Simulation summary

Formula	Symmetry	Method	Ratio of POP to total scattering rate for electrons in the pristine crystal at T = 600 K [%]	AMSET peak σS² along the most favourable axis divided by σS² along the least favourable axis at equal n-type doping and 600 K	AMSET-calculated best-axis power factor (PF) at 600 K, maximized over electron concentration [μW/(cm K²)]	Electrical conductivity σ calculated with AMSET for 10¹⁹ cm⁻³ electron doping at 600 K [S/cm]	Electron mobility at n = 10¹⁹ cm⁻³ and 600 K (AMSET) [cm²/Vs]
Ag2GeO3	P212121	AMSET without the carriers' screening of phonons (r²SCAN's bands fitted to HSE06's, with spin-orbit coupling)	97	1.4	3.9	31	19
CsLiZnS2	I-4m2, tetragonal	AMSET without the carriers' screening of phonons (r²SCAN's bands fitted to HSE06's, with spin-orbit coupling)	98	1.8	2.2	29	18